DFT results

Ti5FeIr6 (space group Immm) was studied in r2SCAN, where its magnetization equals 0.13 T and its P(EF) equals -4 %.
YUPu2N4 (space group P2/m, #10) was studied in r2SCAN, where its magnetization equals 1.00 T and its P(EF) equals 39 %.
Rb4VTe4 (space group P4_2/nmc, #137) was studied in r2SCAN+rVV10, where its magnetization equals 0.030 T.
FePd6In (space group P4/mmm, #123) was studied in r2SCAN, where its magnetization equals 0.44 T and its P(EF) equals -29 %.
Within r2SCAN, Hf2Cr3Mn (space group C2/m) is found to have a magnetization of 0.008 T and a P(EF) of -12 %.
RbNiPdF6 (space group C2, #5) was studied in r2SCAN+U, where its magnetization equals 0.23 T.
KNa4Cu3Cl12 (space group Im-3, #204) was studied in r2SCAN, where its magnetization equals 0.049 T and its P(EF) equals 100 %.
Within r2SCAN, CaIrF6 (space group Fm-3m, #225) is found to have a magnetization of 0.080 T.
Sr2MnPtO6 (space group I4/m) was studied in r2SCAN+U, where its magnetization equals 0.33 T and its P(EF) equals -18 %.
Within r2SCAN, Rb3HgNp2O9 (space group P-3m1, #164) is found to have a magnetization of 0.048 T.
Within r2SCAN, Na3U2PuS6 (space group C2/m) is found to have a magnetization of 0.45 T and a P(EF) of 100 %.
Within r2SCAN+U, K2UBrCl6 (space group P1, #1) is found to have a magnetization of 0.032 T.